Task: estimate the r2SCAN with HSE06 band edges result for N(O) in LaSb3O9 (space group Cmcm) (on the 8f position with (x, y, z) = (0, 0.16, 0.62)).
Answer: charge-state transition level (−/0) referenced to the VBM 2.41 eV and charge-state transition level (−/0) under the CBM 1.10 eV

Q: What does r2SCAN with HSE06 band edges give for O(i) in monoclinic TaLaO4 (remark: further charges may be stable)?
A: The charge-state transition level (2−/0) referenced to the VBM is 2.54 eV and the charge-state transition level (2−/0) under the CBM is 2.49 eV.

Task: estimate the DFT (r2SCAN) result for S(N) in w-AlN (remark: at or just beyond a band edge in HSE06).
Answer: charge-state transition level (−/0) referenced to the VBM 5.27 eV

Task: estimate the DD-RSH-CAM result for V(O) in β-TeO3.
Answer: charge-state transition level (2−/−) referenced to the VBM 3.69 eV and charge-state transition level (2−/−) under the CBM 0.37 eV

Q: What does r2SCAN+rVV10 with HSE06 band edges give for Si(Al) in AlZn2AgTe4 (space group I-42m) (remark: further charges may be stable)?
A: The charge-state transition level (−/+) referenced to the VBM is 1.51 eV and the charge-state transition level (−/+) under the CBM is 0.56 eV.

Q: What does hybrid DFT (HSE06) give for Cu(i) in tetragonal As2O5 (remark: further charges may be stable)?
A: The charge-state transition level (+/2+) referenced to the VBM is 1.57 eV and the charge-state transition level (+/2+) under the CBM is 2.11 eV.

Task: estimate the hybrid DFT (HSE06) result for Cl(C) in 4H-SiC (Wyckoff site 2b, x = 1/3, y = 2/3, z = 0.44).
Answer: charge-state transition level (2+/3+) referenced to the VBM 1.80 eV, charge-state transition level (2+/3+) under the CBM 1.34 eV, charge-state transition level (−/0) referenced to the VBM 2.80 eV and charge-state transition level (−/0) under the CBM 0.34 eV

Task: estimate the DD-RSH-CAM result for Br on Te's site in RhGeTe (space group Pbca) (remark: further charges may be stable).
Answer: charge-state transition level (0/+) referenced to the VBM 0.50 eV and charge-state transition level (0/+) under the CBM 0.00 eV

Q: What does r2SCAN with HSE06 band edges give for Nb(Ti) in Ti2HfCaO7 (space group P-1) (atomic position 2i: 0.13, 0.88, 0.25)?
A: The charge-state transition level (0/+) referenced to the VBM is 3.87 eV and the charge-state transition level (0/+) under the CBM is 0.76 eV.

Task: estimate the hybrid DFT (HSE06) result for F(O) in ZnMg3O4 (space group Pm-3m) (Wyckoff 3d, x = 0.5, y = 0, z = 0).
Answer: charge-state transition level (0/+) referenced to the VBM 4.17 eV and charge-state transition level (0/+) under the CBM 0.03 eV

Task: estimate the PBE0 result for the Mg(Zn)-N(O) complex in wurtzite ZnO (space group P63mc) (remark: the host may rearrange around Mg_Zn–N_O(+3)).
Answer: charge-state transition level (0/3+) referenced to the VBM 0.85 eV

Task: estimate the DD-RSH-CAM result for H(i) in Bi2BaO4 (space group C2/m).
Answer: charge-state transition level (−/+) referenced to the VBM 4.08 eV and charge-state transition level (−/+) under the CBM 0.46 eV

Task: estimate the r2SCAN with HSE06 band edges result for Mo(i) in monoclinic HfO2 (remark: further charges may be stable).
Answer: charge-state transition level (5+/6+) referenced to the VBM 0.48 eV, charge-state transition level (5+/6+) under the CBM 5.21 eV, charge-state transition level (4+/5+) referenced to the VBM 1.36 eV, charge-state transition level (4+/5+) under the CBM 4.33 eV, charge-state transition level (3+/4+) referenced to the VBM 1.94 eV and charge-state transition level (3+/4+) under the CBM 3.75 eV

Q: What does DD-RSH-CAM give for V(P) in SnCd2GeP4 (space group I-4)?
A: The charge-state transition level (0/+) referenced to the VBM is 0.64 eV, the charge-state transition level (0/+) under the CBM is 0.78 eV, the charge-state transition level (−/0) referenced to the VBM is 0.90 eV and the charge-state transition level (−/0) under the CBM is 0.53 eV.

Q: What does r2SCAN+rVV10 with HSE06 band edges give for V(Se) in Mo3WSe8 (space group P-6m2) (2h position, fractional coordinates 1/3, 2/3, 0.44) (remark: further charges may be stable)?
A: The charge-state transition level (−/0) referenced to the VBM is 0.89 eV and the charge-state transition level (−/0) under the CBM is 0.49 eV.

Q: What does r2SCAN+rVV10 with HSE06 band edges give for V(Cl) in Be2Te7Cl6 (space group Pnnm) (Wyck. 8h, x/a = 0.14, y/b = 0.15, z/c = 0.15)?
A: The charge-state transition level (−/+) referenced to the VBM is 0.96 eV and the charge-state transition level (−/+) under the CBM is 0.83 eV.

Q: What does hybrid DFT (HSE06) give for O(F) in fluorite CaF2 (remark: the host may rearrange around O_F(+1))?
A: The charge-state transition level (0/+) referenced to the VBM is 2.19 eV and the charge-state transition level (0/+) under the CBM is 7.27 eV.

Task: estimate the hybrid DFT (HSE06) result for Zn on Al's site in amorphous Al2SiO5 (mean over sites) (remark: this method failed its lab check; a learned potential made the glass; HSE06 spreads holes too much in silica; the carrier often lies away from the defect).
Answer: charge-state transition level (−/0) referenced to the VBM 1.03 eV and charge-state transition level (−/0) under the CBM 4.70 eV

Q: What does DD-RSH-CAM give for Te vacancy in Zn3BeTe4 (space group I-42m) (remark: further charges may be stable)?
A: The charge-state transition level (0/2+) referenced to the VBM is 0.99 eV, the charge-state transition level (0/2+) under the CBM is 2.16 eV, the charge-state transition level (2−/0) referenced to the VBM is 1.96 eV and the charge-state transition level (2−/0) under the CBM is 1.19 eV.

Q: What does hybrid DFT (HSE06) give for Si(Ga) in AlGa4Sb5 (space group R3m) (3a site at (0, 0, 0.6))?
A: The charge-state transition level (0/+) referenced to the VBM is 0.96 eV and the charge-state transition level (0/+) under the CBM is 0.00 eV.

Task: estimate the hybrid DFT (HSE06) result for interstitial C in amorphous La2Si2O7 (mean over sites) (remark: this method failed its lab check; a learned potential made the glass).
Answer: charge-state transition level (4−/2−) referenced to the VBM 4.35 eV, charge-state transition level (4−/2−) under the CBM 1.49 eV, charge-state transition level (−/2+) referenced to the VBM 3.54 eV, charge-state transition level (−/2+) under the CBM 2.30 eV, charge-state transition level (4−/−) referenced to the VBM 4.18 eV and charge-state transition level (4−/−) under the CBM 1.65 eV

Task: estimate the hybrid DFT (HSE06) result for interstitial O in Ca11Al14O32 (space group C2).
Answer: charge-state transition level (0/+) referenced to the VBM 0.39 eV, charge-state transition level (0/+) under the CBM 4.51 eV, charge-state transition level (−/0) referenced to the VBM 2.69 eV, charge-state transition level (−/0) under the CBM 2.21 eV, charge-state transition level (2−/−) referenced to the VBM 3.38 eV and charge-state transition level (2−/−) under the CBM 1.52 eV

Q: What does DD-RSH-CAM give for V(O) in NbInO4 (space group C2/m) (atomic position 4i: 0.13, 0, 0.99)?
A: The charge-state transition level (0/2+) referenced to the VBM is 4.02 eV, the charge-state transition level (0/2+) under the CBM is 2.47 eV, the charge-state transition level (−/0) referenced to the VBM is 4.64 eV and the charge-state transition level (−/0) under the CBM is 1.86 eV.

Q: What does DFT (r2SCAN) give for Sn on C's site next to interstitial C in C (space group Fd-3m) (remark: Sn_C–C_i(0) may not be converged; Sn_C–C_i(-1) may not be converged)?
A: The charge-state transition level (−/0) referenced to the VBM is 2.60 eV.

Task: estimate the r2SCAN+rVV10 with HSE06 band edges result for N vacancy in C4H4BrN2NaO3 (space group C2/c) (site 8f at 0.25 0.49 0.99).
Answer: charge-state transition level (0/+) referenced to the VBM 1.49 eV, charge-state transition level (0/+) under the CBM 2.98 eV, charge-state transition level (−/0) referenced to the VBM 3.36 eV and charge-state transition level (−/0) under the CBM 1.11 eV

Task: estimate the DD-RSH-CAM result for a vanadium interstitial in V2Zn4O9 (space group P21) (remark: further charges may be stable).
Answer: charge-state transition level (4+/5+) referenced to the VBM 0.38 eV, charge-state transition level (4+/5+) under the CBM 5.27 eV, charge-state transition level (3+/4+) referenced to the VBM 1.73 eV, charge-state transition level (3+/4+) under the CBM 3.92 eV, charge-state transition level (2+/3+) referenced to the VBM 2.02 eV and charge-state transition level (2+/3+) under the CBM 3.63 eV

Task: estimate the hybrid DFT (HSE06) result for the In(Ga)-Ga(i) complex in beta-Ga2O3 (space group C2/m).
Answer: charge-state transition level (+/3+) referenced to the VBM 3.54 eV and charge-state transition level (+/3+) under the CBM 0.65 eV

Task: estimate the DFT (r2SCAN) result for Li on Ga's site next to P on N's site in wurtzite GaN (space group P63mc) (remark: Li_Ga–P_N(+2) can rearrange into a lower defect; Li_Ga–P_N can rearrange into a lower defect).
Answer: charge-state transition level (−/2+) referenced to the VBM 0.67 eV

Q: What does hybrid DFT (HSE06) give for Ge on Si's site next to Ge on Si's site in alpha-quartz SiO2 (space group P3221) (remark: Ge_Si–Ge_Si(-2) has rearranged away from the named sites; some electrons of Ge_Si–Ge_Si(-2) may be the host's own; the host may rearrange around Ge_Si–Ge_Si(-2))?
A: The charge-state transition level (2−/0) referenced to the VBM is 7.01 eV and the charge-state transition level (2−/0) under the CBM is 0.77 eV.

Q: What does r2SCAN with HSE06 band edges give for Li(Zn) in Zn2GeSiN4 (space group I-4) (Wyckoff site 2c, atomic coordinates 0, 0.5, 0.25) (remark: further charges may be stable)?
A: The charge-state transition level (−/0) referenced to the VBM is 0.73 eV and the charge-state transition level (−/0) under the CBM is 3.27 eV.

Q: What does hybrid DFT (HSE06) give for Cl vacancy in Tb2SiCl2 (space group P-3m1) (remark: 4f levels left out)?
A: The charge-state transition level (0/+) referenced to the VBM is 0.19 eV and the charge-state transition level (0/+) under the CBM is 0.00 eV.

Task: estimate the hybrid DFT (HSE06) result for V(B) in GaAg2BSe4 (space group I-4).
Answer: charge-state transition level (2−/−) referenced to the VBM 0.82 eV, charge-state transition level (2−/−) under the CBM 1.11 eV, charge-state transition level (3−/2−) referenced to the VBM 1.22 eV and charge-state transition level (3−/2−) under the CBM 0.71 eV